r²SCAN run on Ag2AsS3 (100) (Cm) (remark: may be polar) finished: surface energy = 0.2 J/m²
r2SCAN+rVV10 run on Cu2ZnGeTe4 (114) (I-4) finished: surface energy = 0.6 J/m²
GGA-PBEsol run on MgCoGa (Imma), (011) surface finished: surface energy = 1.3 J/m²
r2SCAN+SOC run on Sc5PdGa4 (101) (P4/mmm), 13.0 Å thick layer (remark: doubtful: it includes the strain energy of another functional's geometry) finished: surface energy = 1.6 J/m²
MS-PBEl run on V4Fe5Ga (110) (P4/mmm), 6.0 Å thick layer (remark: doubtful: it includes the strain energy of another functional's geometry) finished: surface energy = 2.5 J/m²
r²SCAN run on tri-α-PbO2-type zinc tantalate (131), top layer 2 O, then O and 2 O finished: surface energy = 1.1 J/m²
r²SCAN run on Mg3Sn (P63/mmc), (10-11) surface, ending in 2 Mg over MgSn finished: surface energy = 0.6 J/m²
r2SCAN+U run on KMnF4·H2O (10-1) (C2/c), top layer H, then HO finished: surface energy = 0.2 J/m²
DFT-LDA run on In2HfCl2Br4 (001) (C2/m), 11.9 Å thick layer (remark: doubtful: it includes the strain energy of another functional's geometry) finished: surface energy = 0.1 J/m²
r²SCAN run on Ba2Zn2BrF7 (100) (P21/m) finished: surface energy = 0.4 J/m²
r²SCAN run on rutile ruthenium dioxide (210) finished: surface energy = 1.6 J/m²
r2SCAN+rVV10 run on HgBeTe2 (100) (Pna21) finished: surface energy = 0.3 J/m²
r²SCAN run on AuCu3-type USn3 (221) finished: surface energy = 0.7 J/m²
r²SCAN run on MnSn2 (I4/mcm), (101) surface finished: surface energy = 0.7 J/m²
r²SCAN run on Be19SiO2N10 (0001) (P63/mmc) (remark: may be polar) finished: surface energy = 1.5 J/m²
r²SCAN run on Zn8TeSe7 (100) (P-4m2) finished: surface energy = 0.4 J/m²